First-principles data

rhombohedral perovskite NbKO$_3$, biaxially strained by -2.25% in the (0001) plane; GGA-PBE (remark: doubtful); hole mass (harmonic mean over directions): 1.491 m_e
cubic BaF$_2$ (Fm$\bar{3}$m); WC; hole mass (harmonic mean over directions): 3.760 m_e
ordered SnS$_{1.25}$Se$_{0.75}$ (P3m1), biaxially strained by +2% in the (0001) plane; DFT-LDA (remark: doubtful: the gap is so narrow that the bands may be inverted); hole mass (harmonic mean over directions): 0.676 m_e
LuYP$_2$O$_8$ (I$\bar{4}$m2); GGA-PBE (remark: doubtful); hole mass (harmonic mean over directions): 2.988 m_e
RbKTe (F-43m); rSCAN (remark: doubtful); hole mass (harmonic mean over directions): 2.561 m_e
ordered NaI$_{0.25}$Br$_{0.75}$ (Pm$\bar{3}$m); GGA-PBEsol; hole mass (harmonic mean over directions): 0.881 m_e; shear modulus (Hill average): 11.01 GPa; Young's modulus (Hill average): 27.89 GPa; highest zone-centre vibration of the computed cell: 187.4 cm⁻¹; energy of mixing from NaI and NaBr in the Fm-3m structure: 17.13 meV/atom; Poisson's ratio (Hill average): 0.267
SnGeO4 (Pmn21); GGA-PBE (remark: doubtful: the differences between the cells may be largely numerical noise or rounding); hole mass (harmonic mean over directions): 1.523 m_e
hydrophilite (CaCl$_2$); TPSS (remark: doubtful); hole mass (harmonic mean over directions): 2.251 m_e